Compound & Space group & Method & Result \\
\hline
IrRuGdGe2 & #119 & HSE & calculated electronic band gap 0.00 eV \\
RuCo3Zr4 & #47 & r²SCAN & plasma frequency ωp 4.47 eV; vF,rms 4.76 ×10⁵ m/s; ρ·λ 12.7 ×10⁻¹⁶ Ω m²; minimum plasma energy ħω_p 4.21 eV; maximum plasma frequency 4.66 eV; ρ × λ (best axis) 11.9 ×10⁻¹⁶ Ω m² \\